crystal & symmetry & functional & remark & result \\
\hline
Sr3(BO3)As & P63/mmc & DFT-HSE06 & - & a-axis lattice thermal conductivity at room temperature (BTE, HSE06) 2.62 W/(m·K); HSE06 phonon thermal conductivity in the b direction at room temperature from Boltzmann transport theory 2.62 W/(m·K); HSE06 lattice thermal conductivity κ$_{lat}$ in the c direction at room temperature from the phonon Boltzmann equation 2.26 W/(m·K); cutoff MFP giving half of the total lattice thermal conductivity at room temperature by the BTE with the HSE06 hybrid functional 20.7 nm; Tr(κ$_L$)/3 of the isotope-pure crystal at room temperature from the phonon Boltzmann equation with HSE06 2.57 W/(m·K); fraction of the scattering of heat-carrying phonons arising from four-phonon (4ph) processes in an HSE06 Boltzmann transport calculation at room temperature 9.1 % \\
Mo$_2$O$_3$ & R$\bar{3}$c, #167 & DFT-HSE06 & without scattering by electrons & a-axis lattice thermal conductivity at room temperature (BTE, HSE06) 42.75 W/(m·K); HSE06 phonon thermal conductivity in the b direction at room temperature from Boltzmann transport theory 42.75 W/(m·K); HSE06 lattice thermal conductivity κ$_{lat}$ in the c direction at room temperature from the phonon Boltzmann equation 59.30 W/(m·K); Tr(κ$_L$)/3 of the isotope-pure crystal at room temperature from the phonon Boltzmann equation with HSE06 54.70 W/(m·K); lattice thermal conductivity along the most conductive direction at room temperature from the Boltzmann transport equation with HSE06 59.30 W/(m·K) \\
MgZr(BO$_3$)$_2$ & R$\bar{3}$, #148 & DFT-HSE06 & - & a-axis lattice thermal conductivity at room temperature (BTE, HSE06) 9.55 W/(m·K); HSE06 phonon thermal conductivity in the b direction at room temperature from Boltzmann transport theory 9.55 W/(m·K); HSE06 lattice thermal conductivity κ$_{lat}$ in the c direction at room temperature from the phonon Boltzmann equation 7.00 W/(m·K); cutoff MFP giving half of the total lattice thermal conductivity at room temperature by the BTE with the HSE06 hybrid functional 28.4 nm; Tr(κ$_L$)/3 of the isotope-pure crystal at room temperature from the phonon Boltzmann equation with HSE06 8.97 W/(m·K); fraction of the scattering of heat-carrying phonons arising from four-phonon (4ph) processes in an HSE06 Boltzmann transport calculation at room temperature 4.7 % \\
Mg$_2$GaCr$_3$S$_8$ & R$\bar{3}$m, #166 & DFT-HSE06 & without scattering by spins & a-axis lattice thermal conductivity at room temperature (BTE, HSE06) 11.41 W/(m·K); HSE06 phonon thermal conductivity in the b direction at room temperature from Boltzmann transport theory 11.41 W/(m·K); HSE06 lattice thermal conductivity κ$_{lat}$ in the c direction at room temperature from the phonon Boltzmann equation 10.67 W/(m·K); Tr(κ$_L$)/3 of the isotope-pure crystal at room temperature from the phonon Boltzmann equation with HSE06 11.29 W/(m·K); lattice thermal conductivity along the most conductive direction at room temperature from the Boltzmann transport equation with HSE06 11.41 W/(m·K) \\